Li₃PS₃ (space group R3m, rhombohedral) by SevenNet-l3i5 (machine-learned potential) => lowest optical phonon frequency at Γ (imaginary shown as negative) 117.7 cm^-1
Ba3LaO4 (space group C2/m), -1.5% biaxial strain in the (001) plane by PBEsol => lowest optical phonon frequency at Γ (imaginary shown as negative) 78.50 cm^-1
ordered Hf₀.₅Zr₀.₅Au₄ (space group P4/m, tetragonal) by r2SCAN => lowest optical phonon frequency at Γ (imaginary shown as negative) 48.30 cm^-1
ordered Si₀.₅Sn₀.₅ (space group F-43m, cubic), +1.5% biaxial strain in the (111) plane by r2SCAN => lowest optical phonon frequency at Γ (imaginary shown as negative) 338.2 cm^-1